SCAN gives TaAg₂In (No. 99) a cell volume V of 71.71 Å³ and a number of formula units Z of 1.
DFT-HSE06 gives Hf₅CrN₆ (No. 12) (remark: not the ground state) a volume of the conventional unit cell (24 atoms) of 268.2 Å³ and a volume per atom of 11.17 Å³.
DFT-r2SCAN predicts that ordered In₀.₇₅Ga₀.₂₅Se (No. 121) has a conventional cell volume (16 atoms) of 435.8 Å³.
r2SCAN+U gives Mn3WO6 (Ia-3) a unit cell volume (Z = 8) of 949.6 Å³ and a volume per atom of 11.87 Å³.
MACE-MPA-0 (a learned potential that was trained on PBE), at its own relaxed structure and not DFT's gives SbF₃ (No. 40) a cell volume of 301.3 Å³ and a number of formula units Z of 4.
r2SCAN-L predicts that MoO₃ (No. 173) has a unit cell volume (8 atoms) of 97.99 Å³.
DFT-r2SCAN predicts that cubic LaAlO₃ (No. 221) has a cell volume V (Z = 1) of 54.18 Å³ and a volume per atom of 10.84 Å³.
DFT-PBEsol predicts that Ga₃Al₅N₃As₅ (No. 8) has a unit cell volume of 590.7 Å³ and a number of formula units Z of 2.
DFT-r2SCAN gives Cu₂HgSnS₄ (No. 42) a conventional cell volume (Z = 4) of 683.1 Å³ and a volume per atom of 21.35 Å³.
MS2 predicts that 2H-SiC has a unit cell volume of 41.53 Å³, a number of atoms in the cell of 4 and a volume per atom of 10.38 Å³.
HSE06+D3 gives VOF3 (Cmc21) a cell volume (Z = 4) of 275.6 Å³.
SevenNet-0 (machine-learned potential) gives Ti2FeCoNi2GaAl (Pmm2) a cell volume V (8 atoms) of 100.2 Å³ and a volume per atom of 12.53 Å³.
DFT-PBEsol predicts that Li₃Hg₂In₃Se₈ (No. 81) has a conventional cell volume of 424.5 Å³, a number of formula units Z of 1 and a volume per atom of 26.53 Å³.
DFT-r2SCAN gives AgNiVO₄ (No. 91) a unit cell volume (Z = 4) of 316.7 Å³.
DFT-HSE06 predicts that Rb₂CdZn₂S₄ (No. 12) has a unit cell volume (Z = 2) of 446.8 Å³.
RPBE gives CoPS₃ (No. 12) (remark: it relaxed far from the starting structure) a unit cell volume of 480.0 Å³ and a number of formula units Z of 4.
DFT-r2SCAN predicts that Ruddlesden–Popper antiperovskite Li₇O₂Br₃ has a unit cell volume of 334.1 Å³ and a number of atoms in the cell of 24.
r2SCAN+rVV10 predicts that CsBSe3 (P21/c) has a unit cell volume of 564.8 Å³, a number of formula units Z of 4 and a volume per atom of 28.24 Å³.
DFT (LDA) predicts that ordered Si₀.₂₅Ge₀.₇₅C (No. 215) has a unit cell volume (8 atoms) of 90.68 Å³ and a volume per atom of 11.34 Å³.
PET-OMat-S (machine-learned potential) predicts that PtAl (No. 59) has a unit cell volume (4 atoms) of 60.69 Å³ and a volume per atom of 15.17 Å³.
rVV10 gives NbSnS₃Se (No. 156) a unit-cell volume of 134.5 Å³, a number of atoms in the cell of 6 and a volume per atom of 22.42 Å³.
r2SCAN+rVV10 predicts that LuAg₃Te₃ (No. 162) has a unit-cell volume (Z = 2) of 375.6 Å³ and a volume per atom of 26.83 Å³.
DFT-r2SCAN gives LaYGaIn (No. 216) a unit cell volume of 429.4 Å³, a number of formula units Z of 4 and a volume per atom of 26.84 Å³.
r2SCAN+rVV10 gives Ba3SbP (Cmmm) a volume of the unit cell of 827.6 Å³, a number of formula units Z of 4 and a volume per atom of 41.38 Å³.